DFT results

compound & space group & functional & volume of the unit cell [Å³] & number of atoms in the cell & volume per atom [Å³] \\
\hline
Ni$_6$AlSi & #123 & r²SCAN & 85.36 & 8 & 10.67 \\